DFT results

formula, symmetry, method, remark, magnetic moment per formula unit [μB]
VSnO2, R-3m, r²SCAN+SOC, other calculations of this phase find no net moment, 1.89
monoclinic O₆Si₂Ti, "C2/c, #15", r²SCAN, -, 0.00
monoclinic Bi₂O₄Sn, "P2₁/c, #14", r²SCAN+rVV10, -, 0.00
tetragonal AgF₆Tl₂Zn, "I4/mmm, #139", r²SCAN, -, 0.00
tetragonal AsCl₃Eu₂Sr, "P4/mmm, #123", r²SCAN+rVV10, -, 14.0
monoclinic CuNpSe₂, "P2₁/c, #14", HSE06, -, 4.0
tetragonal CoMgSc₂, "P4/mmm, #123", r²SCAN, -, 1.01
monoclinic BrCl₃Cu₂, "Pm, #6", rev-vdW-DF2, another spin order may be lower, 0.87
tetragonal Co₂O₆PbZr, "P4/mmm, #123", PBE+U, doubtful; another spin order may be lower, 3.99
orthorhombic BaF₁₁Ta₂, "Ibam, #72", r²SCAN, -, 1.00
orthorhombic NaP₃Th₂, "Immm, #71", HSEsol, -, 0.00
orthorhombic BrFGe, "P2₁2₁2₁, #19", r²SCAN+rVV10, -, 0.00